Calculated properties

We ran r²SCAN+rVV10 on SrSn2Bi in P4/mmm and found that its g(E_F) is 0.63 per eV per atom.